Calculated properties

At the r2SCAN, quasi-harmonic to first order, at constant pressure, with the electrons' part, if any level, SrVO₂(PO₄) [P2₁/c, no. 14] shows a heat capacity at constant pressure at 300 K by r2SCAN of 154.8 J/(mol K).
At the r2SCAN, quasi-harmonic to first order, at constant pressure, with the electrons' part, if any level, LiCu₂Ge [Fm3̄m, no. 225] shows a heat capacity at constant pressure at 300 K by r2SCAN of 96.0 J/(mol K).
According to r2SCAN, quasi-harmonic to first order, at constant pressure, with the electrons' part, if any, Mg₂Pd₅CdPb₂ [R3m, no. 160] has a heat capacity at constant pressure at 300 K by r2SCAN of 257 J/(mol K).
At the r2SCAN, quasi-harmonic to first order, at constant pressure, with the electrons' part, if any level, NdCo2B2 [P21/c] shows a heat capacity at constant pressure at 300 K by r2SCAN of 102.0 J/(mol K).
According to r2SCAN, quasi-harmonic to first order, at constant pressure, with the electrons' part, if any, L12 YTl₃ has a heat capacity at constant pressure at 300 K by r2SCAN of 104.4 J/(mol K).
At the r2SCAN+rVV10, quasi-harmonic to first order, at constant pressure level, BeCN₂ [Cm, no. 8] shows a heat capacity at constant pressure at 300 K by r2SCAN of 57.2 J/(mol K).
According to r2SCAN, quasi-harmonic to first order, at constant pressure, with the electrons' part, if any, ScZrN2 [R-3m] has a heat capacity at constant pressure at 300 K by r2SCAN of 78.8 J/(mol K).
According to r2SCAN, quasi-harmonic to first order, at constant pressure, with the electrons' part, if any, TmRh₃B₂ [P6/mmm, no. 191] has a heat capacity at constant pressure at 300 K by r2SCAN of 134.4 J/(mol K).